Computed values

At the DFT-LDA level, Nb3AsTeI5 [Pm] shows a conventional cell volume (Z = 1) of 311.4 Å³.

According to N12, Mn2MoN (manganese molybdenum nitride) [R3m] has a conventional cell volume (hexagonal axes) of 125.3 Å³, a number of atoms in the cell of 12 and a volume per atom of 10.44 Å³.

At the SCAN0 level, Pb2ClF5 [I4mm] shows a conventional cell volume of 383.6 Å³ and a number of formula units Z of 2.

According to GGA-PBE, IrNiSi2 (iridium nickel silicide) [Pmn2_1] has a conventional cell volume of 108.3 Å³ and a number of formula units Z of 2.